Simulation summary

When O8 Se1 Te3 [#5] is calculated with r²SCAN, the average nearest-neighbor distance around Te (CN = 4) is 2.016 Å and the average nearest-neighbor distance around Se (CN = 4) is 1.884 Å.